Calculated properties

When Sr6Ga3O (Cmc2_1) is calculated with r²SCAN, the net magnetization is 0.00 μB per atom.